DFT-LDA predicts that Ta3NbMo2 (space group P4/mmm) has a cell volume V of 98.77 Å³ and a number of formula units Z of 1.
DFT (r2SCAN) predicts that FeZr3N (space group Cmcm) has a unit cell volume of 321.0 Å³ and a number of atoms in the cell of 20.